r2SCAN meta-GGA gives HfRhAuZn [I-4m2] an energy above hull of 75 meV/atom, a cohesive energy of 4.79 eV/atom, a states at Fermi level of 0.12 per eV per atom, an unenhanced Sommerfeld coefficient of 1.12 mJ/(mol K²), a density of 14.08 g/cm³ and a formation energy with spin-orbit coupling of -0.634 eV/atom.

PBEsol+DMFT gives tetragonal Nb5Co [P4/mmm] an electronic heat capacity coefficient γ of 19.818 mJ/(mol K²).